DFT results

Au1 Ge1 In2 Sr1 (space group I4mm); PBEsol + SOC; highest phonon energy: 26 meV
Zr2CN (space group P4/mmm); r²SCAN; highest phonon energy: 82 meV
As1 Ni1 Se1 (space group P213); r²SCAN; highest phonon energy: 30 meV
MoP (molybdenum monophosphide) (space group Pnma); r²SCAN; highest phonon energy: 51 meV